{"formula": "Sr₂InGe", "sg": "P2₁/m", "case": "(102̄)-oriented surface", "xc": "DFT-r2SCAN", "surface energy [J/m²]": 0.6}
{"formula": "SrCaSn(PO4)2", "sg": "P21/m", "case": "(001) surface, ending in Sn over O", "xc": "DFT-r2SCAN", "surface energy [J/m²]": 0.1}
{"formula": "FeAlTiO₅", "sg": "Cmc2₁", "case": "(110)-oriented surface", "xc": "DFT-r2SCAN", "surface energy [J/m²]": 1.0}
{"formula": "Ta₉VO₂₅", "sg": "I4̄", "case": "(120)-oriented surface, terminated by O over O, O and O", "xc": "DFT-r2SCAN", "surface energy [J/m²]": 1.5}
{"formula": "Zr₃Cu₄Si₂", "sg": "P6̄2m", "case": "(112̄1)-oriented surface", "xc": "DFT-r2SCAN", "surface energy [J/m²]": 1.9}
{"formula": "Zr₂FeIn", "sg": "P4/mmm", "case": "(110)-oriented surface, 8.9 Å film", "xc": "DFT-r2SCAN", "remark": "doubtful", "surface energy [J/m²]": 1.5}
{"formula": "Zr2InN", "sg": "P63/mmc", "case": "(20-21) surface", "xc": "DFT-r2SCAN", "surface energy [J/m²]": 1.6}
{"formula": "GaSe2", "sg": "Pnnm", "case": "(101) surface", "xc": "r²SCAN+rVV10", "surface energy [J/m²]": 0.2}
{"formula": "Mn(BF₄)F", "sg": "C2/c", "case": "(110)-oriented surface", "xc": "r²SCAN+U", "surface energy [J/m²]": 0.2}
{"formula": "YCu2Zn", "sg": "Pnma", "case": "(100) surface, 3.4 Å film", "xc": "HSE12+SOC", "remark": "doubtful: it includes the strain energy of another functional's geometry", "surface energy [J/m²]": 1.3}
{"formula": "Sr₄PtBO₃N", "sg": "P4/nmm", "case": "(112)-oriented surface", "xc": "r²SCAN+rVV10", "surface energy [J/m²]": 0.9}
{"formula": "TiMn₄Co₈Si₃", "sg": "Pm3̄m", "case": "(110)-oriented surface", "xc": "DFT-r2SCAN", "surface energy [J/m²]": 2.4}
{"formula": "AgTe₃", "sg": "Im3̄m", "case": "(310)-oriented surface", "xc": "r²SCAN+rVV10", "remark": "perhaps lowered by a distortion", "surface energy [J/m²]": 0.4}
{"formula": "PbGe₇", "sg": "P4̄3m", "case": "(210)-oriented surface", "xc": "DFT (LDA)", "surface energy [J/m²]": 0.9}
{"formula": "L12 FeNi₃", "case": "(100)-oriented surface", "xc": "DFT-r2SCAN", "surface energy [J/m²]": 2.6}
{"formula": "AuSn", "sg": "Pnma", "case": "(001)-oriented surface, terminated by AuSn over AuSn", "xc": "DFT-r2SCAN", "surface energy [J/m²]": 0.6}
{"formula": "Mg₂AuGaSe₄", "sg": "I4̄2m", "case": "(001)-oriented surface, terminated by half a plane of Mg over 2 Se", "xc": "r²SCAN+rVV10", "surface energy [J/m²]": 0.6}
{"formula": "Sr₁₁CaGdBi₁₁Cu₁₂S₃₆", "sg": "Pm", "case": "(111)-oriented surface", "xc": "DFT-r2SCAN", "remark": "perhaps lowered by a distortion", "surface energy [J/m²]": 0.5}
{"formula": "LaTiGe₃", "sg": "P6₃/mmc", "case": "(101̄0)-oriented surface", "xc": "DFT-r2SCAN", "surface energy [J/m²]": 1.1}
{"formula": "cobalt distannide", "sg": "I4/mcm", "case": "(100)-oriented surface, 12.6 Å film", "xc": "PET-OMat-S (machine-learned potential)", "surface energy [J/m²]": 0.7}
{"formula": "ErBiO3", "sg": "R3c", "case": "(10-10) surface", "xc": "DFT-r2SCAN", "surface energy [J/m²]": 1.0}
{"formula": "CaSiO3", "sg": "I4/mcm", "case": "(114) surface", "xc": "DFT-r2SCAN", "surface energy [J/m²]": 0.9}
{"formula": "TaRhGe", "sg": "Pnma", "case": "(010)-oriented surface, 5.7 Å film", "xc": "DFT-PBEsol", "surface energy [J/m²]": 2.7}
{"formula": "TaGa2Si", "sg": "I4/mmm", "case": "(112) surface", "xc": "DFT-r2SCAN", "surface energy [J/m²]": 0.3}